DFT results

Within r²SCAN, the 99Ru Mössbauer spectrum of V6RuIr5 [Cmmm] is found to have a Ru Mössbauer isomer shift with respect to ruthenium metal of 0.05 mm/s, a signed quadrupole coupling constant (QCC) of Ru of 0.45 mm/s, a Vzz(Ru) of 5.84 ×10²¹ V/m² and an EFG asymmetry parameter η at the Ru site of 0.24. An isolated Mn impurity in LaAsS [Pnma] was studied in r²SCAN (remark: it replaces La), where its enthalpy of solution at saturation equals 1.66 eV, its solute relaxation volume equals -4.6 Å³ per solute atom and its impurity moment μ_imp equals 4.2 μB. SrMg2Sb2O8 [R-3] was studied in r²SCAN, where its frequency of the lowest Γ-point optical mode (negative values denote imaginary frequencies) equals -71.42 cm⁻¹, its ⟨ε∞⟩ equals 3.419, its directionally averaged long-wavelength refractive index equals 1.849 and its ne − no equals -0.018. A B substitutional on Si (B_Si) in Ga2SiSe [I-42d] was studied in HSE06, where its (0/-) charge transition level above the VBM equals 0.03 eV and its (0/-) charge transition level below the CBM equals 1.72 eV. Sc2SeS2 [Immm] was studied in Boltzmann equation in r²SCAN, where its off-diagonal fraction κOD/κL at 300 K (BTE, r2SCAN) equals 1.46 %, its max-to-min anisotropy ratio of the phonon thermal conductivity at 300 K from r²SCAN BTE calculations equals 1.68, its lattice thermal conductivity along the least conductive direction at 300 K (r2SCAN) equals 7.47 W m-1 K-1, its mean relative phonon linewidth at 300 K (BTE, r2SCAN) equals 1.35 % and its BTE-calculated mean phonon thermal conductivity κph at 300 K using the r²SCAN functional equals 9.93 W m-1 K-1. ScCo6Ge4Si2 [P6/mmm] was studied in r²SCAN, where its plasma energy equals 3.44 eV, its root-mean-square Fermi velocity equals 4.05 ×10⁵ m/s, its product of electrical resistivity ρ and carrier mean free path λ equals 18.8 ×10⁻¹⁶ Ω m², its lowest plasma frequency ωp equals 2.05 eV, its plasma frequency along the direction where it is highest equals 5.21 eV and its electrical resistivity times electron mean free path (ρ·λ) for transport along the best axis equals 8.64 ×10⁻¹⁶ Ω m². Within r²SCAN, K2NiP2 [Cmcm] is found to have a 3p orbital population per K atom (occupied states) of 6.0, an occupied K 3p band center relative to the valence band maximum of -15.42 eV, a 3d orbital population per Ni atom (occupied states) of 8.9, an occupied Ni 3d band center relative to the valence band maximum of -1.69 eV, a 3p orbital population per P atom (occupied states) of 4.0 and an occupied P 3p band center relative to the valence band maximum of -3.43 eV. Within r²SCAN, Ti3VRu2 [P4/mmm] is found to have a CIELAB lightness L* of 81, an a* of -1, a color parameter b* of 2 and a C*ab of 2. Neutral antisite Al on the Li sublattice (Al_Li) in Rb2LiAlH6 [P-3m1] (supercell of 60 atoms) was studied in HSE06, where its mean radial shift ⟨Δr⟩ of the defect's first neighbours (negative if inward) equals -0.020 Å and its greatest distance moved by any host atom equals 0.200 Å. CsSnS3 [P-1] was studied in r²SCAN+rVV10, where its Vzz(Cs) equals 5.47 ×10²¹ V/m², its EFG asymmetry parameter η at the Cs site equals 0.24, its magnitude of CQ(Cs) equals 0.454 MHz, its highest Cs NQR frequency equals 0.097 MHz, its Vzz(Sn) equals -6.22 ×10²¹ V/m² and its EFG asymmetry parameter η at the Sn site equals 0.12. Within r²SCAN with HSE06 band edges, the H interstitial (H_i) in ZrTiO4 [P2/c] (under the most favorable growth conditions for the defect) is found to have an E_form (EF at midgap) of 0.33 eV. Li2TiIr2ZnGa2 [P-4m2] was studied in r²SCAN, where its g(EF) equals 0.51 per eV per atom.